First-principles data

| Crystal | Space group | Case | Method | Result | observed |
|---|---|---|---|---|---|
| N6 O1 Sn3 Zn4 | I-4m2 | - | DFT-HSE06 | calculated energy gap 1.26 eV | - |
| Cu1 S2 Sc1 | P3m1 | - | DFT-r2SCAN | ΔH_f -1.49 eV atom⁻¹ | - |
| NHS2F6 | Imm2 | - | rev-vdW-DF2 | net magnetic moment μ 0.00 Bohr magnetons per atom | - |
| F6 Li3 Y1 | R3 | - | a learned potential | relative energy of the lowest competing CSP structure (this crystal = 0, both MLIP-relaxed) -43 meV atom⁻¹ | - |
| Bi1 Nb1 Te4 | P21/m | pressurized to 2 GPa | r²SCAN+D3(BJ) | V/N 28.5 Å³/atom | - |
| extra-framework Zn at the Al site of a LAU-type zeolite containing 0 Ge | - | - | r²SCAN-D4 | −ΔE_ads(CO) 72.6 kJ mol⁻¹; −ΔE_ads(CO2) 67.6 kJ mol⁻¹; density 2.01 g/cm^3; maximum free sphere diameter D_f 3.0 Å | - |
| As2 Ba1 Li2 | I4/mmm | - | r²SCAN+rVV10 | m_h* along the lightest direction 0.39 m_0; largest principal effective mass of holes 0.52 m_0; m*_DOS,h 1.59 m_0; separation ΔE between the top valence band and the next lower band at the hole band edge 0.77 eV; minimum splitting between the top two valence bands near the VBM 0.00 eV; magnitude of the exchange splitting of the valence band edge 0.00 eV | - |
| LiZnP | F-43m | at 8 GPa | PBEsol+D3(BJ) | electron effective mass 0.31 m_0 | - |
| Co1 Ni1 Si2 | P4/mmm | - | DFT-PBEsol | lowest Γ-point phonon frequency excluding acoustic modes (imaginary reported as negative) 119.8 cm-1 | - |
| AgF2 | P21/c | sheet, 1 layer | PBE+D3(BJ) | cleaving energy 0.53 J m-2 | - |
| Cr3TeBr6F | P3m1 | - | r²SCAN+rVV10 | density 4.73 g/cm^3; energy relative to competing phases 78 meV atom⁻¹; energy of cohesion 3.29 eV atom⁻¹ | - |
| SrFe2Se4 | I4/m | - | DFT-r2SCAN | net magnetic moment μ 0.00 Bohr magnetons per atom | - |
| Cd2 Ge2 Sr1 | I4/mmm | - | DFT-PBE | density 6.15 g/cm^3; energy relative to competing phases -2 meV atom⁻¹; energy of cohesion 2.43 eV atom⁻¹; total DOS at the Fermi energy 0.43 per eV per atom | density = 6.28 g/cm³ (ThCr2Si2 type, X-ray density, X-ray diffraction) |
| Al2 Ir1 Li1 | Fm-3m | - | DFT-r2SCAN | density 7.78 g/cm^3; energy relative to competing phases -30 meV atom⁻¹; energy of cohesion 4.75 eV atom⁻¹; total DOS at the Fermi energy 0.37 per eV per atom | - |
| Al1 In2 P3 | I-4m2 | - | DFT (LDA) | hole eff. mass (directional harmonic avg.) 0.194 m_0 | - |
| F2 Hg3 Te2 | I213 | - | DFT-r2SCAN | ε_elec from r2SCAN 6.97 | - |
| InGa3P4 | I-42m | on the lattice of InGa3As4 | DFT-PBEsol | electron effective mass 0.04 m_0 | - |
| K2 O3 Se1 | P-3 | - | DFT-HSE06 | ΔH_f -1.49 eV atom⁻¹ | K2 O3 Se1 (phase not stated): formation enthalpy = -981.09 kJ/mol (298.15 K, reaction calorimetry) |
| Lu1 Mg2 Zn4 | I4/mmm | - | DFT-PBE | net magnetic moment μ 0.00 Bohr magnetons per atom | - |
| Al1 Ni1 Ru1 Ti1 | P4mm | - | MACE-MPA-0 (machine-learned potential) | lowest Γ-point phonon frequency excluding acoustic modes (imaginary reported as negative) 150.5 cm-1 | - |
| Rb4Cr2I7Br2 | Cmm2 | - | r²SCAN+U | ΔH_f -1.22 eV atom⁻¹ | - |
| B2 Na1 S6 Tl1 | P1 | - | r²SCAN+rVV10 | ΔH_f -0.58 eV atom⁻¹ | - |
| BaTe3 | P-421m | - | DD-r²SCANH with spin-orbit coupling | calculated energy gap 1.41 eV | - |
| Ba2 Cd1 O2 S1 | R3m | - | DFT-r2SCAN | V/N 23.2 Å³/atom | - |
| In7 Pd3 | Im-3m | - | DFT-r2SCAN | net magnetic moment μ 0.00 Bohr magnetons per atom | - |
| Sr(IO3)2·H2O | C2/c | - | DFT-r2SCAN | density 4.53 g/cm^3; energy relative to competing phases 5 meV atom⁻¹; energy of cohesion 3.51 eV atom⁻¹ | - |
| CdCl2-type CdBr2 | - | - | r²SCAN+D4 | density 5.14 g/cm^3; energy relative to competing phases -110 meV atom⁻¹ | density = 5.192 g/cm³ (C19) |
| Ba3 O9 Sr1 Ta2 | P321 | - | DFT-r2SCAN | ΔH_f -3.28 eV atom⁻¹ | - |
| H1 Lu1 Se1 | P-6m2 | - | DFT-r2SCAN | V/N 15.6 Å³/atom | - |
| beta-Na2S2 | - | - | DFT-r2SCAN | ε_elec from r2SCAN 3.73 | - |
| rock-salt HfN | - | +2% uniaxial deformation along [001] | DFT-r2SCAN | lowest Γ-point phonon frequency excluding acoustic modes (imaginary reported as negative) 436.6 cm-1 | - |
| Cs2 F4 O2 Re1 | C2/m | - | DFT-r2SCAN | V/N 18.9 Å³/atom | - |